{"formula": "C24H24I6N12O2", "sg": "P-1", "xc": "r²SCAN+rVV10", "Vzz(O) [×10²¹ V/m²]": -11.3, "quadrupole asymmetry parameter for oxygen": 0.11, "unsigned quadrupole coupling constant (QCC) of O [MHz]": 6.98, "O NQR frequency ν_NQR (highest line) [MHz]": 2.09}
{"formula": "VCoNiPt", "sg": "Pmmm", "xc": "r²SCAN + spin-orbit coupling", "μ_orb of V (spins ∥ c) [μ_B]": -0.020, "μ_orb of Co (spins ∥ c) [μ_B]": 0.070, "μ_orb of Pt (spins ∥ c) [μ_B]": 0.048, "orbital moment μL of V for b-axis magnetisation [μ_B]": -0.017}
{"formula": "CdNaOF", "sg": "P4/mmm", "xc": "r²SCAN+rVV10", "atomic volume [Å^3/atom]": 12.6}
{"formula": "AuCuBa2", "sg": "R3m", "xc": "PET-OMat-S (machine-learned potential)", "remark": "without LO-TO splitting", "highest phonon wavenumber at q = 0 (without LO–TO splitting) [1/cm]": 135}
{"formula": "GaTe0.886Se0.114", "sg": "P63/mmc", "case": "random alloy", "xc": "HSE", "theoretical bandgap [eV]": 1.01}
{"formula": "V5S4", "sg": "I4/m", "case": "substitutional iodine on the sulfur site, 1 in 12", "xc": "r²SCAN", "substitutional energy [eV]": 3.38}
{"formula": "Pt2MnO6", "sg": "P-31m", "xc": "r²SCAN", "Vzz(Mn) [×10²¹ V/m²]": 0.74, "quadrupole asymmetry parameter for manganese": 0.01, "unsigned quadrupole coupling constant (QCC) of Mn [MHz]": 5.93, "Mn NQR frequency ν_NQR (highest line) [MHz]": 1.78, "Vzz(O) [×10²¹ V/m²]": -15.5, "quadrupole asymmetry parameter for oxygen": 0.17}
{"formula": "ScY6La", "sg": "P4/mmm", "xc": "r²SCAN", "atomic volume [Å^3/atom]": 33.1}
{"formula": "BaSrMgWO6", "sg": "F-43m", "xc": "HSE", "theoretical bandgap [eV]": 4.34}
{"formula": "ordered Cd0.25Hg0.75S0.25Te0.75", "sg": "Pmm2", "xc": "PET-OMAD-S (machine-learned potential)", "lowest zone-centre optic mode frequency (negative when imaginary) [1/cm]": 11.22}
{"formula": "Mg3P2", "sg": "Ia-3", "case": "Mg vacancy, in the growth that favours it most", "xc": "r²SCAN with HSE06 band edges", "remark": "further charges may be stable", "defect formation energy at the valence band maximum (q = -2) [eV]": 4.70}
{"formula": "PtCdSr3O6", "sg": "R-3c", "case": "at 600 K", "xc": "r²SCAN", "κph [W/m·K]": 2.3, "kL (no isotope scattering) [W/m·K]": 2.3, "κ_lat (grain size 100 nm) [W/m·K]": 2.0, "thermal diffusivity α (lattice only) [mm²/s]": 0.83, "heat capacity at constant volume (Cv) [MJ/(m³ K)]": 2.77, "heat-capacity-weighted anharmonic phonon linewidth as a percentage of frequency": 5.0}
{"formula": "Y4CaON4", "sg": "I4/m", "xc": "r²SCAN", "ρ_calc [g/cm^3]": 5.33, "E_coh [eV atom⁻¹]": 6.23}
{"formula": "SnGe4Si", "sg": "Cm", "case": "(010)-oriented surface, 4.1 Å film, hydrogen-capped", "xc": "HSE12s", "theoretical smallest valence-to-conduction band gap at the same k-point [eV]": 2.678}
{"formula": "Zn2SnS4", "sg": "I-4", "case": "partner: Ag(001)", "xc": "r²SCAN+rVV10", "Wad on Ag(001) (r²SCAN+rVV10) [J m⁻²]": 0.97}
{"formula": "TiTa5Al2C4", "sg": "P-3m1", "xc": "GGA-PBEsol", "average DOS within approximately ±0.4 eV of the Fermi level [states/eV per atom]": 0.248, "Hill shear modulus [GPa]": 155.5, "aggregate Young's modulus Y (VRH) [GPa]": 379.4, "elastic constant C11 [GPa]": 429.4, "elastic constant C12 [GPa]": 121.0, "elastic constant C13 [GPa]": 139.2}